[rigid-ion Morse (force field)] SrTiO3 [P4mm] (remark: doubtful): unit cell volume = 60.36 Å³, number of formula units Z = 1
[MACE-MPA-0 (machine-learned potential)] PbCl2 [P42/mnm]: unit cell volume = 208.3 Å³, number of atoms in the cell = 6
[EAM (force field)] Ag4Al3 [R3]: unit cell volume (hexagonal axes, Z = 3) = 351.3 Å³
[HSE06] Nb3Mo5 [Imm2]: unit cell volume = 259.0 Å³, number of formula units Z = 2